Calculated properties

1. GaIn3S6 [R3]: PBE0 cell volume (hexagonal axes) 630.7 Å³, number of formula units Z 3
2. glauberite Na2CaS2O8: DFT (r2SCAN) volume of the conventional unit cell 656.2 Å³, number of formula units Z 4
3. CuAlS2 [P63/mmc]: DFT-PBE unit cell volume (Z = 2) 152.1 Å³
4. Ir2VTe3Se3 [Cm]: DFT-PBEsol conventional cell volume 386.8 Å³, number of atoms in the cell 18
5. TiSiC2 [P3m1]: MACE-MPA-0 (machine-learned potential) unit-cell volume 46.79 Å³, number of formula units Z 1, volume per atom 11.70 Å³
6. InSn3Ni3 [Cm]: DFT-PBE cell volume (14 atoms) 257.4 Å³, volume per atom 18.38 Å³
7. Zr3C2N [P6_3/mmc]: DFT (r2SCAN) conventional cell volume (12 atoms) 155.5 Å³, volume per atom 12.96 Å³
8. antiperovskite Sr3SnO [Pm-3m]: hybrid DFT (HSE06) unit cell volume 137.1 Å³, number of formula units Z 1
9. MgPtIn [F-43m]: DFT (r2SCAN) cell volume (12 atoms) 252.4 Å³
10. ZrHf3N4O2 [Amm2]: DFT (r2SCAN) cell volume V (20 atoms) 346.3 Å³
11. ZnLi3Na3F8 [R-3m]: DFT (r2SCAN) unit cell volume (hexagonal axes, 45 atoms) 487.8 Å³, volume per atom 10.84 Å³
12. Au6AgMg3 [P2_1/m]: DFT (r2SCAN) unit cell volume 347.2 Å³, number of atoms in the cell 20
13. HgCu2SiSSe3 [Cm]: hybrid DFT (HSE06) cell volume 350.9 Å³, number of formula units Z 2
14. GaInPd2ScLa [Cm]: DFT (r2SCAN) unit-cell volume 255.8 Å³, number of formula units Z 2
15. RuCr3Mo2Mn2 [Pmmm]: DFT-PBEsol (remark: doubtful) unit-cell volume 101.6 Å³, number of formula units Z 1, volume per atom 12.71 Å³
16. FeLiC2O6 [R32]: PET-OMat-S (machine-learned potential) unit cell volume (hexagonal axes, Z = 3) 302.7 Å³
17. In2Co [P4/mmm]: DFT-PBEsol volume of the unit cell (3 atoms) 56.50 Å³
18. SnSi3 [P3m1]: DFT-PBE cell volume 95.86 Å³, number of formula units Z 1, volume per atom 23.96 Å³
19. wurtzite MgSe [P6_3mc]: DFT (r2SCAN) cell volume 105.2 Å³, number of formula units Z 2
20. Co2AgSi4 [R-3m]: DFT-PBEsol unit-cell volume (hexagonal axes, 21 atoms) 291.3 Å³
21. MnFe3 [R-3m]: DFT-PBEsol unit-cell volume (hexagonal axes) 128.7 Å³, number of atoms in the cell 12
22. GaInPAs [R3m]: GFN1-xTB (tight binding) cell volume V (hexagonal axes) 293.1 Å³, number of atoms in the cell 12, volume per atom 24.43 Å³
23. fcc Al: DFT (r2SCAN) unit-cell volume 63.76 Å³, number of atoms in the cell 4
24. Cs2ThI4Br2 [I4/mmm]: PET-OMat-S (machine-learned potential) unit cell volume (18 atoms) 894.7 Å³
25. LuOBr [R-3m]: r²SCAN+D4 volume of the conventional unit cell (hexagonal axes) 358.0 Å³, number of formula units Z 6
26. simple cubic As: DFT (r2SCAN) cell volume (1 atom) 19.82 Å³, volume per atom 19.82 Å³
27. SnZnAsP [Cc]: DFT-PBEsol unit-cell volume 377.4 Å³, number of formula units Z 4
28. Mn2CuAgAs2 [P-4m2]: SevenNet-l3i5 (machine-learned potential) volume of the unit cell (6 atoms) 96.55 Å³, volume per atom 16.09 Å³
29. AlSc2N3 [Immm]: DFT-PBE unit cell volume (12 atoms) 127.3 Å³
30. AuK2Br3Cl [Amm2]: DFT (r2SCAN) unit-cell volume 461.8 Å³, number of formula units Z 2
31. Cd2SSe [P3m1]: DFT (LDA) cell volume (4 atoms) 102.8 Å³
32. Li5Mg [P-62m]: DFT-PBE conventional cell volume (Z = 1) 120.9 Å³